At the GGA-PBEsol level, a neutral lithium interstitial defect (Li_i) in filled skutterudite ThFe4P12 (supercell size: 34 atoms) shows a largest atomic shift in the host crystal of 0.286 Å.

According to r²SCAN, a neutral H interstitial in AgAl5 (space group P4/mmm) (24-atom cell) has a largest atomic shift in the host crystal of 0.117 Å.

According to r²SCAN, a neutral nickel interstitial (Ni_i) in TiMoNi4Si9 (space group Cm) (supercell size: 45 atoms) has a largest atomic shift in the host crystal of 0.130 Å.